Simulation summary

Within DFT-r2SCAN, orthorhombic Bi3CdMg3Cs [Pmm2, No. 25] is found to have an isotropic aggregate VS of 1.541 km/s and a θD from elastic constants of 157.2 K.
Within r²SCAN+rVV10 shifted to the HSE06 gap, monoclinic ULa2Tl3S6 [C2/m, No. 12] is found to have a n (λ = 589 nm, E at 35° to b) of 2.01, a refractive index at 589 nm in a direction 35° from the a axis of 2.44 and a refractive index at 589 nm nearly normal to the ab plane of 2.70.
Within r²SCAN+SOC, Hf substituting for La (site 1 of 2) in LaZnSn [P63/mmc] (1 in 12) is found to have a density of states within about 0.4 eV of the Fermi energy of 0.301 states/eV per atom.
The (10-10) face of hexagonal zinc oxide [P6_3mc, No. 186] (outermost layer ZnO, subsurface Zn2O2) was studied in DFT-r2SCAN, where its theoretical surface bandgap Eg equals 0.52 eV.
tetragonal AlLa2Mg [P4/mmm, No. 123] was studied in DFT-HSE06, where its density of states within about 0.2 eV of the Fermi energy equals 0.715 states/eV per atom and its mean Fermi speed equals 2.790 10⁵ m/s.
The (001) face of triclinic CuBaP2O7 [P-1, No. 2] (outermost layer CuPO3, subsurface O, from the bulk band edges) was studied in DFT-r2SCAN, where its surface electron affinity (EA) equals 5.61 eV.
Within DFT-HSE06, the (100) face of orthorhombic Zn2NBr [Pna2_1, No. 33] (9.3 Å film) (remark: doubtful: it includes the strain energy of another functional's geometry) is found to have an E_surf of 0.64 J m⁻².
Within DFT-r2SCAN, orthorhombic AlTaHf2 [Cmcm, No. 63] is found to have an incompressibility of 133 GPa.